Calculated properties

We ran r²SCAN on Ca2RhAu3Ga4 (P-4m2) and found that its absorption of a small sphere in water (400 to 700 nm) is 23 μm²/μm³ and its absorption of a small sphere in water (700 to 1350 nm) is 4.2 μm²/μm³.
When Na$_3$NpSb$_2$Se$_6$ (No. 12) is calculated with r2SCAN+rVV10, the energy above hull is 16 meV/atom, the cohesive energy is 3.57 eV/atom, the density is 5.49 g/cm³ and the formation energy with spin-orbit coupling is -1.041 eV/atom.
We ran r2SCAN shifted to the HSE06 gap on CsKAuF6 (Cm) and found that its refractive index at 589 nm (at 14° from c) is 1.66, its refractive index at 589 nm (along b) is 1.69 and its refractive index at 589 nm (at 14° from a) is 1.81.
We ran DD-r2SCANH on SeO$_2$ (No. 26) (+3% strain along the [010] axis, no transverse cell relaxation) and found that its calculated band gap is 6.47 eV.
When Co2HfSi2 (I4/mmm) (+2% biaxial strain in the (110) plane) is calculated with HISS, the lowest optical phonon at the zone centre (negative if imaginary) is 127.5 cm⁻¹.
When CuHf$_3$N$_4$ (No. 221) is calculated with AM05, the density of states within about 0.2 eV of the Fermi level is 0.286 states/eV per atom.
We ran r2SCAN+rVV10 on amorphous 24.7Ga$_2$O$_3$-38.7ZnO-28SnO$_2$-8.7Al$_2$O$_3$ (mol%) (remark: a learned potential made the glass) and found that its Cahill-Pohl minimum thermal conductivity at 300 K is 1.0 W/(m K), its Cahill-Pohl minimum thermal conductivity at high temperature is 1.1 W/(m K), its longitudinal speed of sound is 5.35 km/s and its transverse speed of sound is 2.79 km/s.
When MnFe$_6$In$_3$GaTiO$_{18}$ (No. 34) is calculated with r2SCAN+U, the formation energy is -1.93 eV per atom.
When the complex formed by a La-for-Zr substitution and an Y-for-Zr substitution (LaZr–YZr) in monoclinic ZrO$_2$ is calculated with PBE0 (remark: the host may rearrange around La_Zr–Y_Zr(+1)), the transition level above valence band (+1/0) is 0.83 eV.
When C12H9Br3N2Zn (P-1) is calculated with r2SCAN+rVV10, the mean Bader basin volume (N) is 13.8 Å³, the mean Bader basin volume (H) is 6.1 Å³, the mean Bader basin volume (Zn) is 12.9 Å³, the mean Bader basin volume (C) is 10.4 Å³ and the mean Bader basin volume (Br) is 38.6 Å³.
When Na$_3$Mg$_2$P$_5$O$_{16}$ (No. 13) is calculated with r²SCAN, the mean Bader basin volume (Na) is 9.0 Å³, the mean Bader basin volume (Mg) is 4.7 Å³, the mean Bader basin volume (P) is 2.8 Å³ and the mean Bader basin volume (O) is 16.4 Å³.
When Sr$_2$Pd$_4$Bi$_3$ (No. 64) is calculated with r²SCAN, the absorption of a small sphere in water (400 to 700 nm) is 21 μm²/μm³ and the absorption of a small sphere in water (700 to 1350 nm) is 7.1 μm²/μm³.